When trigonal GaPO<sub>4</sub>(10-12)/rhombohedral BaGeF<sub>6</sub>(01-12) is calculated with r²SCAN+rVV10, the work of separation is 1.20 J/m2, the shortest interatomic distance across the interface is 1.79 Å and the interface dipole is 1.21 eV.

When P-62m Pd2Si(11-21) on Pnma GdScO3(110) is calculated with r²SCAN+rVV10 (remark: this method failed a lab check: work of separation), the work of separation is 1.37 J/m2.

When orthorhombic YF<sub>3</sub>(010)/cubic LiBr(110) is calculated with r²SCAN+rVV10, the work of separation is 0.435 J/m2, the shortest interatomic distance across the interface is 1.74 Å and the interface dipole is 0.0593 eV.

We ran r²SCAN+rVV10 on orthorhombic As<sub>2</sub>O<sub>5</sub>(100)/cubic Si(100) and found that its work of separation is 3.36 J/m2, its shortest interatomic distance across the interface is 1.56 Å and its interface dipole is 1.31 eV.

We ran r²SCAN+rVV10 on orthorhombic Ca<sub>3</sub>AsN(100)/tetragonal InGaP<sub>2</sub>(100) [zincblende (110)] and found that its work of separation is 1.30 J/m2, its shortest interatomic distance across the interface is 1.88 Å and its interface dipole is -3.33 eV.

When orthorhombic Sr<sub>2</sub>PdO<sub>3</sub>(101)/hexagonal MoSe<sub>2</sub>(0001) is calculated with r²SCAN+rVV10, the work of separation is 0.523 J/m2, the shortest interatomic distance across the interface is 3.05 Å and the interface dipole is -1.96 eV.

We ran r²SCAN+rVV10 on Fm-3m SrF2(110) on C2/m Gd3BiO3(100), fit 2 and found that its work of separation is 0.794 J/m2, its shortest interatomic distance across the interface is 2.19 Å and its interface dipole is -1.23 eV.

When P-421c Pd4Se(110) on Fm-3m CaS(100) is calculated with r²SCAN+rVV10 (remark: this method failed a lab check: work of separation), the work of separation is 1.46 J/m2.

We ran r²SCAN+rVV10 on cubic CdSe(110)/cubic SiGe(110) and found that its work of separation is 1.16 J/m2, its shortest interatomic distance across the interface is 2.32 Å and its interface dipole is -0.286 eV.

We ran r²SCAN+rVV10 on Fm-3m PbSe(110) on R-3 MgPSe3(0001) and found that its work of separation is 0.27 J/m2, its shortest interatomic distance across the interface is 3.52 Å and its interface dipole is 0.12 eV.

When I4/mcm Pt3Ge(101) on Fd-3m LiZn(111) is calculated with r²SCAN+rVV10, the work of separation is 2.87 J/m2, the shortest interatomic distance across the interface is 2.37 Å and the Φ(film) − Φ(substrate) is 2.29 eV.

We ran r²SCAN+rVV10 on orthorhombic InS(100)/cubic Si(110) and found that its work of separation is 1.21 J/m2, its shortest interatomic distance across the interface is 2.17 Å and its interface dipole is 0.463 eV.